Computed values

- ferberite (iron tungstate) (P2/c), +2.25% biaxial strain in the (001) plane, other dimensions held: DFT (PBEsol) net moment 0.67 μB/atom
- (100) orthorhombic HfVO4 surface (Pmmm), 7.7 Å film: hybrid DFT (HSE06) net moment 0.17 μB/atom
- monoclinic HfMoO4 (P2/c): r2SCAN0 net moment 0.00 μB/atom
- monoclinic Ti4CoNiAs2 (Pm): DFT (r2SCAN) net moment 0.00 μB/atom